Computed values

When NiSc$_3$Zn$_2$ in P$\bar{3}$m1 is calculated with vdW-DF2, the unit cell volume (Z = 1) is 111.9 Å³. When rock-salt calcium polonide is calculated with PET-MAD-S 1.6 (machine-learned potential), the unit cell volume is 276.5 Å³, the number of formula units Z is 4 and the volume per atom is 34.56 Å³.